Q: What does r2SCAN+rVV10 give for tetragonal KAg<sub>3</sub>Cl<sub>4</sub> (I-42m, no. 121)?
A: The principal EFG component V<sub>zz</sub> at the K site is 0.40 ×10²¹ V/m², the electric field gradient asymmetry η at the potassium nucleus is 0.00, the abs(C<sub>Q</sub>) for K is 0.589 MHz, the frequency of the uppermost K NQR line is 0.295 MHz, the principal EFG component V<sub>zz</sub> at the Cl site is -7.82 ×10²¹ V/m² and the electric field gradient asymmetry η at the chlorine nucleus is 0.90.

Q: What does r2SCAN+U give for Rb2V3O8 (P4bm)?
A: The principal EFG component V<sub>zz</sub> at the Rb site is -3.47 ×10²¹ V/m², the electric field gradient asymmetry η at the rubidium nucleus is 0.01, the abs(C<sub>Q</sub>) for Rb is 11.2 MHz and the frequency of the uppermost Rb NQR line is 5.59 MHz.

Q: What does r²SCAN give for SrTiAsO (P63mc)?
A: The principal EFG component V<sub>zz</sub> at the O site is -1.93 ×10²¹ V/m², the electric field gradient asymmetry η at the oxygen nucleus is 0.08, the abs(C<sub>Q</sub>) for O is 1.19 MHz and the frequency of the uppermost O NQR line is 0.358 MHz.

Q: What does r²SCAN give for cubic Pt<sub>6</sub>Zn<sub>2</sub>B (Fm-3m, no. 225)?
A: The principal EFG component V<sub>zz</sub> at the Zn site is 0.00 ×10²¹ V/m² and the principal EFG component V<sub>zz</sub> at the B site is 0.00 ×10²¹ V/m².

Task: estimate the r²SCAN result for LaScCu2Ga2 (P-3m1).
Answer: principal EFG component V<sub>zz</sub> at the La site -7.48 ×10²¹ V/m², electric field gradient asymmetry η at the lanthanum nucleus 0.00, abs(C<sub>Q</sub>) for La 37.2 MHz, frequency of the uppermost La NQR line 7.98 MHz, principal EFG component V<sub>zz</sub> at the Sc site 1.03 ×10²¹ V/m² and electric field gradient asymmetry η at the scandium nucleus 0.00

Q: What does r2SCAN+U give for orthorhombic RbU<sub>3</sub>O<sub>9</sub> (Cmmm, no. 65)?
A: The principal EFG component V<sub>zz</sub> at the Rb site is 2.27 ×10²¹ V/m², the electric field gradient asymmetry η at the rubidium nucleus is 0.10, the abs(C<sub>Q</sub>) for Rb is 7.32 MHz and the frequency of the uppermost Rb NQR line is 3.66 MHz.

Task: estimate the r²SCAN result for monoclinic Zr<sub>2</sub>Ni (C2/m, no. 12).
Answer: principal EFG component V<sub>zz</sub> at the Ni site 6.43 ×10²¹ V/m², electric field gradient asymmetry η at the nickel nucleus 0.56, abs(C<sub>Q</sub>) for Ni 25.2 MHz and frequency of the uppermost Ni NQR line 13.2 MHz

Task: estimate the r2SCAN+rVV10 result for orthorhombic Ba<sub>5</sub>SiSb<sub>2</sub> (Pnma, no. 62).
Answer: principal EFG component V<sub>zz</sub> at the Si site 1.83 ×10²¹ V/m², electric field gradient asymmetry η at the silicon nucleus 0.66, principal EFG component V<sub>zz</sub> at the Sb site 4.42 ×10²¹ V/m², electric field gradient asymmetry η at the antimony nucleus 0.86, abs(C<sub>Q</sub>) for Sb 58.0 MHz and frequency of the uppermost Sb NQR line 15.7 MHz

Task: estimate the r²SCAN result for SrZrTiIr2 (I-4m2).
Answer: principal EFG component V<sub>zz</sub> at the Sr site 3.99 ×10²¹ V/m², electric field gradient asymmetry η at the strontium nucleus 0.00, abs(C<sub>Q</sub>) for Sr 29.4 MHz, frequency of the uppermost Sr NQR line 4.90 MHz, principal EFG component V<sub>zz</sub> at the Zr site 9.91 ×10²¹ V/m² and electric field gradient asymmetry η at the zirconium nucleus 0.00

Task: estimate the r²SCAN result for La5Sc4In4 (I4/m).
Answer: principal EFG component V<sub>zz</sub> at the Sc site 1.65 ×10²¹ V/m², electric field gradient asymmetry η at the scandium nucleus 0.44, abs(C<sub>Q</sub>) for Sc 8.76 MHz, frequency of the uppermost Sc NQR line 1.84 MHz, principal EFG component V<sub>zz</sub> at the In site 5.51 ×10²¹ V/m² and electric field gradient asymmetry η at the indium nucleus 0.03

Task: estimate the r²SCAN result for Y3PdAl3Sn2 (P-62m).
Answer: principal EFG component V<sub>zz</sub> at the Y site -1.15 ×10²¹ V/m², electric field gradient asymmetry η at the yttrium nucleus 0.79, principal EFG component V<sub>zz</sub> at the Pd site -1.22 ×10²¹ V/m², electric field gradient asymmetry η at the palladium nucleus 0.00, abs(C<sub>Q</sub>) for Pd 19.5 MHz and frequency of the uppermost Pd NQR line 5.84 MHz

Task: estimate the r2SCAN+rVV10 result for monoclinic Cs<sub>2</sub>SrHg<sub>2</sub>I<sub>6</sub> (C2/m, no. 12).
Answer: principal EFG component V<sub>zz</sub> at the Cs site -1.17 ×10²¹ V/m², electric field gradient asymmetry η at the cesium nucleus 0.25, abs(C<sub>Q</sub>) for Cs 0.097 MHz, frequency of the uppermost Cs NQR line 0.021 MHz, principal EFG component V<sub>zz</sub> at the Sr site -3.45 ×10²¹ V/m² and electric field gradient asymmetry η at the strontium nucleus 0.57